According to r2SCAN, Y3Rh2PdSn3 (space group P-62m) has an imaginary part of the dielectric constant due to interband transitions at 3 eV of 17 and an imaginary part of the dielectric constant due to interband transitions at 5 eV of 8.0.
According to r2SCAN, Ta2PtC (space group R-3m, no. 166) has an imaginary part of the dielectric constant due to interband transitions at 3 eV of 15 and an imaginary part of the dielectric constant due to interband transitions at 5 eV of 11.
At the r2SCAN level, CaMg5 (space group Cmmm, no. 65) shows an imaginary part of the dielectric constant due to interband transitions at 0.5 eV of 110, an imaginary part of the dielectric constant due to interband transitions at 0.75 eV of 56, an imaginary part of the dielectric constant due to interband transitions at 1 eV of 35, an imaginary part of the dielectric constant due to interband transitions at 1.25 eV of 25, an imaginary part of the dielectric constant due to interband transitions at 1.5 eV of 17 and an imaginary part of the dielectric constant due to interband transitions at 2 eV of 8.6.
According to r2SCAN, Ca2Au3Ga2 (space group Cmcm, no. 63) has an imaginary part of the dielectric constant due to interband transitions at 3 eV of 9.9 and an imaginary part of the dielectric constant due to interband transitions at 5 eV of 4.9.
At the r2SCAN level, C15 LuRh2 shows an imaginary part of the dielectric constant due to interband transitions at 0.5 eV of 85, an imaginary part of the dielectric constant due to interband transitions at 0.75 eV of 73, an imaginary part of the dielectric constant due to interband transitions at 1 eV of 62, an imaginary part of the dielectric constant due to interband transitions at 1.25 eV of 47, an imaginary part of the dielectric constant due to interband transitions at 1.5 eV of 46 and an imaginary part of the dielectric constant due to interband transitions at 2 eV of 24.
At the r2SCAN+rVV10 level, Au4Sb2Te3 (space group C2/m, no. 12) shows an imaginary part of the dielectric constant due to interband transitions at 0.5 eV of 179, an imaginary part of the dielectric constant due to interband transitions at 0.75 eV of 113, an imaginary part of the dielectric constant due to interband transitions at 1 eV of 74, an imaginary part of the dielectric constant due to interband transitions at 1.25 eV of 53, an imaginary part of the dielectric constant due to interband transitions at 1.5 eV of 40 and an imaginary part of the dielectric constant due to interband transitions at 2 eV of 21.
At the r2SCAN level, LaNi2Si (space group Cmcm, no. 63) shows an imaginary part of the dielectric constant due to interband transitions at 0.5 eV of 69, an imaginary part of the dielectric constant due to interband transitions at 0.75 eV of 39, an imaginary part of the dielectric constant due to interband transitions at 1 eV of 26, an imaginary part of the dielectric constant due to interband transitions at 1.25 eV of 26, an imaginary part of the dielectric constant due to interband transitions at 1.5 eV of 19 and an imaginary part of the dielectric constant due to interband transitions at 2 eV of 18.
At the r2SCAN level, TiCuSb (space group I4/mmm) shows an imaginary part of the dielectric constant due to interband transitions at 3 eV of 13 and an imaginary part of the dielectric constant due to interband transitions at 5 eV of 12.
At the r2SCAN level, YAg2GeSe4 (space group Cm, no. 8) shows an imaginary part of the dielectric constant due to interband transitions at 0.5 eV of 16, an imaginary part of the dielectric constant due to interband transitions at 0.75 eV of 2.8, an imaginary part of the dielectric constant due to interband transitions at 1 eV of 3.3, an imaginary part of the dielectric constant due to interband transitions at 1.25 eV of 4.0, an imaginary part of the dielectric constant due to interband transitions at 1.5 eV of 3.3 and an imaginary part of the dielectric constant due to interband transitions at 2 eV of 2.3.
According to r2SCAN, Sc2Zn6Ge3 (space group P-62m, no. 189) has an imaginary part of the dielectric constant due to interband transitions at 3 eV of 25 and an imaginary part of the dielectric constant due to interband transitions at 5 eV of 10.
According to r2SCAN, NiRu4Ir4 (space group I4/mmm, no. 139) has an imaginary part of the dielectric constant due to interband transitions at 3 eV of 22 and an imaginary part of the dielectric constant due to interband transitions at 5 eV of 5.8.
At the r2SCAN level, Sr2Cu3AuSb4 (space group P-4m2, no. 115) shows an imaginary part of the dielectric constant due to interband transitions at 0.5 eV of 46, an imaginary part of the dielectric constant due to interband transitions at 0.75 eV of 23, an imaginary part of the dielectric constant due to interband transitions at 1 eV of 14, an imaginary part of the dielectric constant due to interband transitions at 1.25 eV of 6.2, an imaginary part of the dielectric constant due to interband transitions at 1.5 eV of 5.0 and an imaginary part of the dielectric constant due to interband transitions at 2 eV of 10.
At the r2SCAN level, La2Mg4IrPt (space group Amm2, no. 38) shows an imaginary part of the dielectric constant due to interband transitions at 3 eV of 13 and an imaginary part of the dielectric constant due to interband transitions at 5 eV of 5.1.
According to r2SCAN, Hf8C5 (space group R-3m, no. 166) has an imaginary part of the dielectric constant due to interband transitions at 3 eV of 9.9 and an imaginary part of the dielectric constant due to interband transitions at 5 eV of 7.3.
At the r2SCAN+rVV10 level, La4Sb2PTe (space group P2/m, no. 10) shows an imaginary part of the dielectric constant due to interband transitions at 3 eV of 9.7 and an imaginary part of the dielectric constant due to interband transitions at 5 eV of 8.1.
At the r2SCAN level, SrRuPdGe2 (space group I-4m2) shows an imaginary part of the dielectric constant due to interband transitions at 0.5 eV of 21, an imaginary part of the dielectric constant due to interband transitions at 0.75 eV of 23, an imaginary part of the dielectric constant due to interband transitions at 1 eV of 21, an imaginary part of the dielectric constant due to interband transitions at 1.25 eV of 19, an imaginary part of the dielectric constant due to interband transitions at 1.5 eV of 21 and an imaginary part of the dielectric constant due to interband transitions at 2 eV of 15.